* Br₃CsHg (C2/c, No. 15): r²SCAN+rVV10 unit cell volume 2158 Å³, number of atoms in the cell 60, volume per atom 35.97 Å³
* CuHgPt₂ (Fm-3m, No. 225): PBEsol conventional cell volume 246.3 Å³, number of formula units Z 4, volume per atom 15.39 Å³
* CuSi₂Zr (P4/nmm, No. 129): r2SCAN unit cell volume 123.8 Å³, number of formula units Z 2
* LiAuH2 (R-3m): PBEsol0 unit cell volume (hexagonal axes, 12 atoms) 123.1 Å³
* AgCu₂Ni (P4mm, No. 99): vdW-DF2 (remark: doubtful: it relaxed to a cell whose proportions differ from the given one's by over 8%) unit cell volume 57.12 Å³, number of atoms in the cell 4
* MoRuV₂ (Fm-3m, No. 225): PBEsol unit cell volume 216.1 Å³, number of atoms in the cell 16
* BeCd₄Se₃Te₂ (Imm2, No. 44): PBEsol unit cell volume (Z = 2) 557.8 Å³
* BrHgI (P-4m2, No. 115): LDA volume of the conventional unit cell 201.4 Å³, number of formula units Z 2, volume per atom 33.56 Å³
* Ca₃HgO₁₂Ti₄ (P2₁/m, No. 11): r²SCANh unit-cell volume 444.8 Å³, number of formula units Z 2
* β-cobalt: PBEsol unit cell volume (4 atoms) 42.00 Å³
* CuHfHgNaSSe₃ (P1, No. 1): SevenNet-0 (machine-learned potential) volume of the conventional unit cell 219.9 Å³, number of atoms in the cell 8, volume per atom 27.48 Å³
* F₆NaRb₂Rh (Fm-3m, No. 225): r2SCAN unit cell volume (40 atoms) 605.3 Å³
* Li₄O₅U (I4/m, No. 87): r2SCAN volume of the unit cell 198.7 Å³, number of formula units Z 2
* InLuO₃ (R-3, No. 148): r2SCAN conventional cell volume (hexagonal axes, Z = 6) 395.7 Å³
* C₄SiTaZr₂ (P3m1, No. 156): r2SCAN cell volume V (Z = 1) 114.4 Å³
* Pt3Ge (I4/mcm): MACE-MPA-0 (machine-learned potential) unit cell volume 248.6 Å³, number of formula units Z 4
* W3Tc (Pm-3n): r2SCAN unit cell volume 125.2 Å³, number of formula units Z 2
* Cd₂SSe₃Zn₂ (Amm2, No. 38): r2SCAN cell volume 396.5 Å³, number of formula units Z 2
* HfS₂Se₂V (C2/m, No. 12): rev-vdW-DF2 cell volume V (12 atoms) 250.2 Å³
* filled skutterudite CeFe₄P₁₂: r2SCAN volume of the conventional unit cell 467.5 Å³, number of atoms in the cell 34
* HfLi₂Na₂O₄ (C2/m, No. 12): r2SCAN unit cell volume 214.2 Å³, number of formula units Z 2, volume per atom 11.90 Å³
* PS₃TeY (P-1, No. 2): r²SCAN+rVV10 unit-cell volume 320.8 Å³, number of atoms in the cell 12
* AgZnGaTe3 (Cm): r2SCAN unit cell volume 360.2 Å³, number of formula units Z 2, volume per atom 30.02 Å³
* BiSbSe₅Sn₂ (R3m, No. 160): BEEF-vdW unit cell volume (hexagonal axes, 27 atoms) 836.6 Å³
* BaRa (Cmcm, No. 63): r2SCAN cell volume (8 atoms) 562.6 Å³
* zinc-blende InAs (F-43m): r²SCAN+rVV10 cell volume (Z = 4) 225.0 Å³, volume per atom 28.13 Å³
* BaCa₅Mg₃Sr₃ (Cmm2, No. 35): SG4 unit-cell volume (24 atoms) 970.4 Å³
* SeSi₅₁ (R3, No. 146): r2SCAN unit cell volume (hexagonal axes) 3159 Å³, number of formula units Z 3, volume per atom 20.25 Å³
* Mo₃Pt₂W₃ (R32, No. 155): EAM (force field) volume of the unit cell (hexagonal axes) 392.3 Å³, number of formula units Z 3, volume per atom 16.34 Å³
* antifluorite disodium oxide: PBE unit cell volume (12 atoms) 174.8 Å³
* Ca2MgSi3 (R-3m): BLYP unit cell volume (hexagonal axes) 383.5 Å³, number of formula units Z 3
* Cu₃O₄Sn (Fmm2, No. 42): MACE-MPA-0 (machine-learned potential) volume of the unit cell (Z = 4) 411.9 Å³